When Tl3PO4 in P63 is calculated with r2SCAN+rVV10, the magnetic moment is 0.00 μB/formula unit.
When inverse Heusler Fe$_{2}$NiGa is calculated with r²SCAN, the net moment is 5.31 μB/formula unit.